Calculated properties

formula	symmetry	case	functional	result
SmTl3 (111)	#221	SmTl3 termination above SmTl3	r²SCAN	out-of-plane displacement of outer samarium atoms (positive away from the slab centre) -0.19 Å; out-of-plane displacement of outer thallium atoms (positive away from the slab centre) 0.21 Å
Ho2CoIn8	P4/mmm	(101) surface, ending in half a plane of In over In and Ho	r²SCAN	out-of-plane displacement of outer indium atoms (positive away from the slab centre) -0.08 Å